Simulation summary

With r2SCAN shifted to the HSE06 gap, we obtain for PbYF5 (space group C2/c, No. 15) a refractive index n (λ → ∞) of 1.70, an electronic part of the relative permittivity (ε_el) of 2.89, a 589 nm refractive index of 1.72, a Δn (long-wavelength limit) of 0.018, a Δn(589 nm) of 0.018 and a constringence of 52.

With r2SCAN shifted to the HSE06 gap, we obtain for K2YNb6Cl18 (space group R-3) a refractive index n (λ → ∞) of 2.48, an electronic part of the relative permittivity (ε_el) of 6.15, a Δn (long-wavelength limit) of 0.097, a Δn(589 nm) of 2.921 and an energy at which direct absorption first reaches 1 per micrometre of 0.91 eV.

With r2SCAN shifted to the HSE06 gap, we obtain for Cs4U3Mo3O20 (space group P1, No. 1) a refractive index n (λ → ∞) of 1.86, an electronic part of the relative permittivity (ε_el) of 3.45, a 589 nm refractive index of 1.90, a Δn (long-wavelength limit) of 0.053, a Δn(589 nm) of 0.043 and a constringence of 29.

Calculations on Na2HgThS4 (space group P2/m, No. 10) with r2SCAN shifted to the HSE06 gap yield a refractive index n (λ → ∞) of 2.41, an electronic part of the relative permittivity (ε_el) of 5.79, a 589 nm refractive index of 2.59, a Δn (long-wavelength limit) of 0.227, a Δn(589 nm) of 0.298 and an energy at which direct absorption first reaches 1 per micrometre of 2.72 eV.

With r2SCAN+rVV10 shifted to the HSE06 gap, we obtain for Tl3GeF7 (space group Cm, No. 8) a refractive index n (λ → ∞) of 1.77, an electronic part of the relative permittivity (ε_el) of 3.14, a 589 nm refractive index of 1.81, a Δn (long-wavelength limit) of 0.073, a Δn(589 nm) of 0.087 and a constringence of 26.

With r2SCAN+rVV10 shifted to the HSE06 gap, we obtain for C8H12N6NiO2S2 (space group P21/c, No. 14) a refractive index n (λ → ∞) of 1.64, an electronic part of the relative permittivity (ε_el) of 2.71, a 589 nm refractive index of 1.66, a Δn (long-wavelength limit) of 0.152, a Δn(589 nm) of 0.162 and a constringence of 47.

Calculations on LiAsBr4 (space group C2/c, No. 15) with r2SCAN+rVV10 shifted to the HSE06 gap yield a refractive index n (λ → ∞) of 2.28, an electronic part of the relative permittivity (ε_el) of 5.22, a 589 nm refractive index of 2.44, a Δn (long-wavelength limit) of 0.164, a Δn(589 nm) of 0.238 and a constringence of 10.

Calculations on Tl3Er2TmTe6 (space group C2/m, No. 12) with r2SCAN+rVV10 shifted to the HSE06 gap yield a refractive index n (λ → ∞) of 3.01, an electronic part of the relative permittivity (ε_el) of 9.03, a 589 nm refractive index of 3.47, a Δn (long-wavelength limit) of 0.091, a Δn(589 nm) of 0.095 and an energy at which direct absorption first reaches 1 per micrometre of 2.44 eV.

Calculations on Ag7CoF12 (space group P-1, No. 2) with r2SCAN+U shifted to the HSE06 gap yield a refractive index n (λ → ∞) of 2.73, an electronic part of the relative permittivity (ε_el) of 7.48, a Δn (long-wavelength limit) of 1.611, a Δn(589 nm) of 1.003 and an energy at which direct absorption first reaches 1 per micrometre of 0.96 eV.

Calculations on Cs2Au2ThSe4 (space group C2/m, No. 12) with r2SCAN+rVV10 shifted to the HSE06 gap yield a refractive index n (λ → ∞) of 2.60, an electronic part of the relative permittivity (ε_el) of 6.74, a 589 nm refractive index of 2.94, a Δn (long-wavelength limit) of 0.306, a Δn(589 nm) of 0.416 and an energy at which direct absorption first reaches 1 per micrometre of 1.79 eV.

With r2SCAN shifted to the HSE06 gap, we obtain for SrAgVO4 (space group P21/m, No. 11) a refractive index n (λ → ∞) of 1.99, an electronic part of the relative permittivity (ε_el) of 3.96, a 589 nm refractive index of 2.04, a Δn (long-wavelength limit) of 0.058, a Δn(589 nm) of 0.066 and a constringence of 25.

With r2SCAN+U shifted to the HSE06 gap, we obtain for SrGdCoO4 (space group I4mm, No. 107) a refractive index n (λ → ∞) of 2.21, an electronic part of the relative permittivity (ε_el) of 4.90, a 589 nm refractive index of 2.31, a Δn (long-wavelength limit) of 0.054, a Δn(589 nm) of 0.042 and a constringence of 15.

With r2SCAN+rVV10 shifted to the HSE06 gap, we obtain for TaHS2 (space group R3m, No. 160) a refractive index n (λ → ∞) of 2.97, an electronic part of the relative permittivity (ε_el) of 8.84, a 589 nm refractive index of 3.21, a Δn (long-wavelength limit) of 0.330, a Δn(589 nm) of 0.435 and a constringence of 10.

Calculations on NaS3 (space group P21/c, No. 14) with r2SCAN shifted to the HSE06 gap yield a refractive index n (λ → ∞) of 2.44, an electronic part of the relative permittivity (ε_el) of 5.96, a 589 nm refractive index of 3.06, a Δn (long-wavelength limit) of 0.564, a Δn(589 nm) of 1.318 and an energy at which direct absorption first reaches 1 per micrometre of 1.43 eV.

With r2SCAN+rVV10 shifted to the HSE06 gap, we obtain for C18H18Cl2N2 (space group P21/c, No. 14) a refractive index n (λ → ∞) of 1.81, an electronic part of the relative permittivity (ε_el) of 3.27, a 589 nm refractive index of 1.87, a Δn (long-wavelength limit) of 0.403, a Δn(589 nm) of 0.481 and a constringence of 15.

With r2SCAN shifted to the HSE06 gap, we obtain for cubic Cu3B7O13I boracite a refractive index n (λ → ∞) of 1.98, an electronic part of the relative permittivity (ε_el) of 3.92, a 589 nm refractive index of 2.16, an energy at which direct absorption first reaches 1 per micrometre of 2.51 eV, a calculated offset of the absorption onset above the band gap of 0.03 eV and an energy at which direct absorption first reaches 10 per micrometre of 2.55 eV.

Calculations on K4V2O5Se2 (space group C2/m, No. 12) with r2SCAN shifted to the HSE06 gap yield a refractive index n (λ → ∞) of 1.98, an electronic part of the relative permittivity (ε_el) of 3.93, a 589 nm refractive index of 2.17, a Δn (long-wavelength limit) of 0.352, a Δn(589 nm) of 0.612 and an energy at which direct absorption first reaches 1 per micrometre of 2.44 eV.

With r2SCAN+rVV10 shifted to the HSE06 gap, we obtain for C11H12F2O4 (space group C2) a refractive index n (λ → ∞) of 1.65, an electronic part of the relative permittivity (ε_el) of 2.73, a 589 nm refractive index of 1.68, a Δn (long-wavelength limit) of 0.068, a Δn(589 nm) of 0.073 and a constringence of 35.

With r2SCAN+U+rVV10 shifted to the HSE06 gap, we obtain for KCoScCl6 (space group C2) a refractive index n (λ → ∞) of 1.74, an electronic part of the relative permittivity (ε_el) of 3.01, a 589 nm refractive index of 1.77, a Δn (long-wavelength limit) of 0.026, a Δn(589 nm) of 0.030 and a constringence of 33.

Calculations on Cd2UTcO8 (space group Cmmm, No. 65) with r2SCAN shifted to the HSE06 gap yield a refractive index n (λ → ∞) of 2.41, an electronic part of the relative permittivity (ε_el) of 5.83, a 589 nm refractive index of 2.67, a Δn (long-wavelength limit) of 0.471, a Δn(589 nm) of 0.506 and an energy at which direct absorption first reaches 1 per micrometre of 2.06 eV.

Calculations on Fr2KCmF6 (space group I4/m) with r2SCAN shifted to the HSE06 gap yield a refractive index n (λ → ∞) of 1.52, an electronic part of the relative permittivity (ε_el) of 2.32, a 589 nm refractive index of 1.53, a Δn (long-wavelength limit) of 0.000, a Δn(589 nm) of 0.000 and a constringence of 81.

Calculations on CaSc2Se4 (space group Cmcm, No. 63) with r2SCAN shifted to the HSE06 gap yield a refractive index n (λ → ∞) of 2.73, an electronic part of the relative permittivity (ε_el) of 7.47, a 589 nm refractive index of 3.15, a Δn (long-wavelength limit) of 0.037, a Δn(589 nm) of 0.150 and an energy at which direct absorption first reaches 1 per micrometre of 2.03 eV.

With r2SCAN+U shifted to the HSE06 gap, we obtain for Cu2FeO2(BO3) ludwigite a refractive index n (λ → ∞) of 2.12, an electronic part of the relative permittivity (ε_el) of 4.48, a 589 nm refractive index of 2.21, a Δn (long-wavelength limit) of 0.238, a Δn(589 nm) of 0.294 and a constringence of 14.

With r2SCAN shifted to the HSE06 gap, we obtain for Hg2GeF8 (space group C2/m) a refractive index n (λ → ∞) of 1.63, an electronic part of the relative permittivity (ε_el) of 2.65, a 589 nm refractive index of 1.65, a Δn (long-wavelength limit) of 0.075, a Δn(589 nm) of 0.086 and a constringence of 39.

Calculations on NiAuF6 (space group C2/c, No. 15) with r2SCAN+U shifted to the HSE06 gap yield a refractive index n (λ → ∞) of 2.04, an electronic part of the relative permittivity (ε_el) of 4.16, a 589 nm refractive index of 2.27, a Δn (long-wavelength limit) of 0.227, a Δn(589 nm) of 0.405 and an energy at which direct absorption first reaches 1 per micrometre of 2.30 eV.

With r2SCAN shifted to the HSE06 gap, we obtain for K2Pu(BO3)2 (space group R-3m) a refractive index n (λ → ∞) of 1.74, an electronic part of the relative permittivity (ε_el) of 3.03, a 589 nm refractive index of 1.77, a Δn (long-wavelength limit) of 0.119, a Δn(589 nm) of 0.141 and a constringence of 27.

Calculations on KYCdBr6 (space group P-31c) with r2SCAN+rVV10 shifted to the HSE06 gap yield a refractive index n (λ → ∞) of 1.81, an electronic part of the relative permittivity (ε_el) of 3.27, a 589 nm refractive index of 1.85, a Δn (long-wavelength limit) of 0.021, a Δn(589 nm) of 0.025 and a constringence of 27.

Calculations on Li2Ni2PdO6 (space group C2/m, No. 12) with r2SCAN+U shifted to the HSE06 gap yield a refractive index n (λ → ∞) of 2.43, an electronic part of the relative permittivity (ε_el) of 5.91, a 589 nm refractive index of 2.63, a Δn (long-wavelength limit) of 0.452, a Δn(589 nm) of 0.518 and an energy at which direct absorption first reaches 1 per micrometre of 2.35 eV.

Calculations on Rb2Mg2BiSb (space group P4mm) with r2SCAN+rVV10 shifted to the HSE06 gap yield a refractive index n (λ → ∞) of 2.80, an electronic part of the relative permittivity (ε_el) of 7.85, a 589 nm refractive index of 3.39, a Δn (long-wavelength limit) of 0.113, a Δn(589 nm) of 0.058 and an energy at which direct absorption first reaches 1 per micrometre of 1.52 eV.

With r2SCAN+rVV10 shifted to the HSE06 gap, we obtain for YScSe3 (space group R3) a refractive index n (λ → ∞) of 2.63, an electronic part of the relative permittivity (ε_el) of 6.94, a 589 nm refractive index of 2.96, a Δn (long-wavelength limit) of 0.004, a Δn(589 nm) of 0.083 and an energy at which direct absorption first reaches 1 per micrometre of 2.40 eV.

With r2SCAN shifted to the HSE06 gap, we obtain for CsZnRuF6 (space group Imma, No. 74) a refractive index n (λ → ∞) of 1.58, an electronic part of the relative permittivity (ε_el) of 2.51, a 589 nm refractive index of 1.61, a Δn (long-wavelength limit) of 0.035, a Δn(589 nm) of 0.054 and an energy at which direct absorption first reaches 1 per micrometre of 2.99 eV.

With r2SCAN+rVV10 shifted to the HSE06 gap, we obtain for Ag2PdBr2Cl2 (space group Cmce, No. 64) a refractive index n (λ → ∞) of 2.23, an electronic part of the relative permittivity (ε_el) of 4.95, a 589 nm refractive index of 2.46, a Δn (long-wavelength limit) of 0.080, a Δn(589 nm) of 0.134 and an energy at which direct absorption first reaches 1 per micrometre of 2.20 eV.